Calculated properties

RhSn₄ (space group P3₁21, No. 152)
functional: r2SCAN
partial DOS of Rh 4d states at EF per eV and Rh atom: 0.31
partial DOS of Sn 5s states at EF per eV and Sn atom: 0.081
partial DOS of Sn 5p states at EF per eV and Sn atom: 0.26

V5RhPt4 (space group P4/mmm)
functional: r2SCAN
partial DOS of V 3d states at EF per eV and V atom: 0.92
partial DOS of Rh 4d states at EF per eV and Rh atom: 0.23
partial DOS of Pt 5d states at EF per eV and Pt atom: 0.19

Ag₄Sb₃Se₈ (space group R-3m, No. 166)
functional: r2SCAN+rVV10
partial DOS of Ag 4d states at EF per eV and Ag atom: 0.24
partial DOS of Sb 5s states at EF per eV and Sb atom: 0.40
partial DOS of Sb 5p states at EF per eV and Sb atom: 0.041
partial DOS of Se 4p states at EF per eV and Se atom: 0.81

Y₃Pt₄In₂ (space group C2/m, No. 12)
functional: r2SCAN
partial DOS of Y 4d states at EF per eV and Y atom: 0.67
partial DOS of Pt 5d states at EF per eV and Pt atom: 0.20
partial DOS of In 5s states at EF per eV and In atom: 0.047
partial DOS of In 5p states at EF per eV and In atom: 0.50

Sc₈Ge₃PS₄ (space group R-3m, No. 166)
functional: r2SCAN
partial DOS of Sc 3d states at EF per eV and Sc atom: 0.29
partial DOS of Ge 4s states at EF per eV and Ge atom: 0.001
partial DOS of Ge 4p states at EF per eV and Ge atom: 0.16
partial DOS of P 3p states at EF per eV and P atom: 0.046
partial DOS of S 3p states at EF per eV and S atom: 0.045

Pt8Ga3Ge (space group Pm)
functional: r2SCAN
partial DOS of Pt 5d states at EF per eV and Pt atom: 0.30
partial DOS of Ga 4s states at EF per eV and Ga atom: 0.039
partial DOS of Ga 4p states at EF per eV and Ga atom: 0.21
partial DOS of Ge 4s states at EF per eV and Ge atom: 0.045
partial DOS of Ge 4p states at EF per eV and Ge atom: 0.24

Ag2Ga2Bi (space group I4/mmm)
functional: r2SCAN
partial DOS of Ag 4d states at EF per eV and Ag atom: 0.072
partial DOS of Ga 4s states at EF per eV and Ga atom: 0.12
partial DOS of Ga 4p states at EF per eV and Ga atom: 0.33
partial DOS of Bi 6s states at EF per eV and Bi atom: 0.033
partial DOS of Bi 6p states at EF per eV and Bi atom: 0.64

Ca3Pt4Zn7 (space group C2/m)
functional: r2SCAN
partial DOS of Ca 3d states at EF per eV and Ca atom: 0.36
partial DOS of Pt 5d states at EF per eV and Pt atom: 0.18
partial DOS of Zn 3d states at EF per eV and Zn atom: 0.008